DFT-r2SCAN predicts that Na$_4$Mn$_3$CrSe$_8$ (R$\bar{3}$m) has a resistivity times mean free path along worst axis of 63.8 ×10⁻¹⁶ Ω m² and a spin polarisation of current of 100 %. r2SCAN+rVV10 gives K4ZrTe4 (P42/nmc) a theoretical band gap of 2.5 eV.